When orthorhombic iridium nickel silicide Ir$_3$NiSi$_8$ (Pmmm, orthorhombic) is calculated with MACE-MPA-0 (machine-learned potential), the cell volume V (12 atoms) is 181.1 Å³.
When orthorhombic barium calcium silicide BaCaSi (Pnma, orthorhombic) is calculated with r2SCAN meta-GGA, the volume of the conventional unit cell is 396.1 Å³, the number of formula units Z is 4 and the volume per atom is 33.01 Å³.